## ZnZr5Sb2 [I4/mcm]
r2SCAN+rVV10 results
total magnetic moment: 0.00 μB/formula unit

## Au2Sr [P6/mmm]
DFT (PBEsol) results
total magnetic moment: 0.00 μB/formula unit

## Sn2NaI3Br2 [Cmcm]
r2SCAN meta-GGA results
total magnetic moment: 0.00 μB/formula unit

## CoTh5Sb3 [P63/mcm]
r2SCAN+rVV10 results
remark: the magnetic order is undecided
total magnetic moment: 0.00 μB/formula unit

## Au5Pd12Mn [C2/m]
r2SCAN meta-GGA results
total magnetic moment: 6.69 μB/formula unit

## bismuth manganese trioxide (BiMnO3) [Pnma]
r2SCAN+rVV10 results
total magnetic moment: 4.0 μB/formula unit

## YMg3N3 [R-3]
r2SCAN meta-GGA results
total magnetic moment: 0.00 μB/formula unit

## CaZrN2 [R-3m]
r2SCAN meta-GGA results
total magnetic moment: 0.00 μB/formula unit